## ScNbO4 (I41/a)
SevenNet-0 (machine-learned potential) results
E<sub>form</sub>: -3.0 eV atom⁻¹